DFT results

| crystal | symmetry | method | result |
|---|---|---|---|
| IrNiZr2 | Amm2, No. 38 | DFT (r2SCAN) | Zr 4d partial density of states at the Fermi level per eV per Zr atom 0.92; Ni 3d partial density of states at the Fermi level per eV per Ni atom 0.33; Ir 5d partial density of states at the Fermi level per eV per Ir atom 0.28 |
| Sn2SrGe2 | P-3m1, No. 164 | DFT (r2SCAN) | Sr 4d partial density of states at the Fermi level per eV per Sr atom 0.14; Sn 5s partial density of states at the Fermi level per eV per Sn atom 0.075; Sn 5p partial density of states at the Fermi level per eV per Sn atom 0.16; Ge 4s partial density of states at the Fermi level per eV per Ge atom 0.043; Ge 4p partial density of states at the Fermi level per eV per Ge atom 0.17 |